Computed values

When carborundum (P3m1) is calculated with LDA, the unit cell volume (8 atoms) is 84.98 Å³.
When ordered InSb$_{0.5}$P$_{0.5}$ (Cm) is calculated with r²SCAN, the unit cell volume is 483.6 Å³, the number of atoms in the cell is 16 and the volume per atom is 30.22 Å³.
We ran r²SCAN on CaY$_{2}$H$_{6}$ (calcium yttrium hydride) (I4/mmm) and found that its unit cell volume is 218.0 Å³, its number of atoms in the cell is 18 and its volume per atom is 12.11 Å³.
When Cs2BaPb2Te4 (C2/m) is calculated with MACE-MPA-0+D3(BJ) (machine-learned potential), the unit cell volume is 783.3 Å³ and the number of formula units Z is 2.
When Ti4CoCuAl4 (Amm2) is calculated with HSE06, the unit cell volume is 293.9 Å³ and the number of atoms in the cell is 20.
We ran B3LYP on CsYZnSe$_{3}$ (cesium yttrium zinc selenide) (Cmcm) and found that its unit cell volume (Z = 4) is 783.4 Å³.
When manganese silicide (Pm$\bar{3}$m) is calculated with SevenNet-l3i5 (machine-learned potential), the unit cell volume (Z = 1) is 22.37 Å³.
We ran r²SCAN on Nb5Si3 (I4/mcm) and found that its unit cell volume (Z = 4) is 515.2 Å³.
When FeCuS$_{2}$O$_{8}$ (C2/m) is calculated with GGA-PBEsol, the unit cell volume is 276.1 Å³, the number of atoms in the cell is 24 and the volume per atom is 11.50 Å³.
We ran GGA-PBE on SbO2 (I41/amd) and found that its unit cell volume (12 atoms) is 200.0 Å³ and its volume per atom is 16.66 Å³.
When YAg$_{3}$Sc$_{2}$S$_{6}$ (yttrium silver scandium sulfide) (P$\bar{3}$1m) is calculated with r2SCAN+rVV10, the unit cell volume (12 atoms) is 236.9 Å³.
When Li2ZnGe (F-43m) is calculated with GGA-PBEsol, the unit cell volume (Z = 4) is 224.0 Å³.